tetragonal Tl2Ra2Ca3Cu4O12 (space group I4/mmm) by r2SCAN+U → electric field gradient (EFG) V_zz at thallium nuclei -74.1 ×10²¹ V/m², electric field gradient asymmetry η at the thallium nucleus 0.00, electric field gradient (EFG) V_zz at radium nuclei -7.60 ×10²¹ V/m², electric field gradient asymmetry η at the radium nucleus 0.00
Rb2Ac2ZrS6 (space group C2/m) by r2SCAN+rVV10 → electric field gradient (EFG) V_zz at rubidium nuclei -4.33 ×10²¹ V/m², electric field gradient asymmetry η at the rubidium nucleus 0.19, absolute value of eQV_zz/h at the rubidium nucleus 14.0 MHz, highest zero-field quadrupole resonance frequency of the Rb nuclei 7.03 MHz, electric field gradient (EFG) V_zz at actinium nuclei 18.7 ×10²¹ V/m², electric field gradient asymmetry η at the actinium nucleus 0.18
Er2Fe17C3 (space group R-3m) by r²SCAN → electric field gradient (EFG) V_zz at carbon nuclei 0.85 ×10²¹ V/m², electric field gradient asymmetry η at the carbon nucleus 0.43
Zr4ZnC2Sb (space group P-6m2) by r²SCAN → electric field gradient (EFG) V_zz at antimony nuclei -26.5 ×10²¹ V/m², electric field gradient asymmetry η at the antimony nucleus 0.00, absolute value of eQV_zz/h at the antimony nucleus 348 MHz, highest zero-field quadrupole resonance frequency of the Sb nuclei 104 MHz
monoclinic Ca8Ir2Zn (space group Cm) by r²SCAN → electric field gradient (EFG) V_zz at zinc nuclei -2.68 ×10²¹ V/m², electric field gradient asymmetry η at the zinc nucleus 0.65, absolute value of eQV_zz/h at the zinc nucleus 7.90 MHz, highest zero-field quadrupole resonance frequency of the Zn nuclei 2.22 MHz
BaRhPdSb2 (space group P4/nmm) by r²SCAN → electric field gradient (EFG) V_zz at barium nuclei 1.48 ×10²¹ V/m², electric field gradient asymmetry η at the barium nucleus 0.00, absolute value of eQV_zz/h at the barium nucleus 8.42 MHz, highest zero-field quadrupole resonance frequency of the Ba nuclei 4.21 MHz, electric field gradient (EFG) V_zz at rhodium nuclei -3.16 ×10²¹ V/m², electric field gradient asymmetry η at the rhodium nucleus 0.00
TlMnSn2Cl8 (space group P-1) by r2SCAN+U+rVV10 → electric field gradient (EFG) V_zz at tin nuclei -13.2 ×10²¹ V/m², electric field gradient asymmetry η at the tin nucleus 0.64
monoclinic SbF5 (antimony pentafluoride) (space group C2/c) by r2SCAN+rVV10 → electric field gradient (EFG) V_zz at antimony nuclei 33.3 ×10²¹ V/m², electric field gradient asymmetry η at the antimony nucleus 0.01, absolute value of eQV_zz/h at the antimony nucleus 438 MHz, highest zero-field quadrupole resonance frequency of the Sb nuclei 131 MHz
orthorhombic PdAu2Ga3 (space group Pmc2_1) by r²SCAN → electric field gradient (EFG) V_zz at palladium nuclei -3.15 ×10²¹ V/m², electric field gradient asymmetry η at the palladium nucleus 0.45, absolute value of eQV_zz/h at the palladium nucleus 50.2 MHz, highest zero-field quadrupole resonance frequency of the Pd nuclei 14.5 MHz
YIrAl4Ge2 (space group R-3m) by r²SCAN → electric field gradient (EFG) V_zz at yttrium nuclei 1.30 ×10²¹ V/m², electric field gradient asymmetry η at the yttrium nucleus 0.00, electric field gradient (EFG) V_zz at germanium nuclei -1.45 ×10²¹ V/m², electric field gradient asymmetry η at the germanium nucleus 0.00, absolute value of eQV_zz/h at the germanium nucleus 6.86 MHz, highest zero-field quadrupole resonance frequency of the Ge nuclei 1.14 MHz
orthorhombic CsAgThS3 (space group Cmcm) by r2SCAN+rVV10 → electric field gradient (EFG) V_zz at thorium nuclei -16.1 ×10²¹ V/m², electric field gradient asymmetry η at the thorium nucleus 0.78, absolute value of eQV_zz/h at the thorium nucleus 1212 MHz, highest zero-field quadrupole resonance frequency of the Th nuclei 332 MHz
orthorhombic CsNaNbOF5 (space group Pbcn) by r²SCAN → electric field gradient (EFG) V_zz at sodium nuclei -0.47 ×10²¹ V/m², electric field gradient asymmetry η at the sodium nucleus 0.56, absolute value of eQV_zz/h at the sodium nucleus 1.19 MHz, highest zero-field quadrupole resonance frequency of the Na nuclei 0.628 MHz, electric field gradient (EFG) V_zz at niobium nuclei -11.7 ×10²¹ V/m², electric field gradient asymmetry η at the niobium nucleus 0.16
monoclinic K2CdBe2S4 (space group C2/m) by r²SCAN → electric field gradient (EFG) V_zz at potassium nuclei -1.21 ×10²¹ V/m², electric field gradient asymmetry η at the potassium nucleus 0.57, absolute value of eQV_zz/h at the potassium nucleus 1.77 MHz, highest zero-field quadrupole resonance frequency of the K nuclei 0.930 MHz, electric field gradient (EFG) V_zz at cadmium nuclei 18.8 ×10²¹ V/m², electric field gradient asymmetry η at the cadmium nucleus 0.05
orthorhombic Pd2HfGe (space group Cmcm) by r²SCAN → electric field gradient (EFG) V_zz at palladium nuclei 4.55 ×10²¹ V/m², electric field gradient asymmetry η at the palladium nucleus 0.80, absolute value of eQV_zz/h at the palladium nucleus 72.6 MHz, highest zero-field quadrupole resonance frequency of the Pd nuclei 19.9 MHz, electric field gradient (EFG) V_zz at hafnium nuclei -7.60 ×10²¹ V/m², electric field gradient asymmetry η at the hafnium nucleus 0.59
C8H14N2O9Sr (space group C2/c) by r2SCAN+rVV10 → electric field gradient (EFG) V_zz at strontium nuclei 5.01 ×10²¹ V/m², electric field gradient asymmetry η at the strontium nucleus 0.75, absolute value of eQV_zz/h at the strontium nucleus 36.9 MHz, highest zero-field quadrupole resonance frequency of the Sr nuclei 5.87 MHz, electric field gradient (EFG) V_zz at nitrogen nuclei -8.41 ×10²¹ V/m², electric field gradient asymmetry η at the nitrogen nucleus 0.08
cubic Sc3Se3S (space group I4_132) by r²SCAN → electric field gradient (EFG) V_zz at sulfur nuclei -0.17 ×10²¹ V/m², electric field gradient asymmetry η at the sulfur nucleus 0.00, absolute value of eQV_zz/h at the sulfur nucleus 0.289 MHz, highest zero-field quadrupole resonance frequency of the S nuclei 0.145 MHz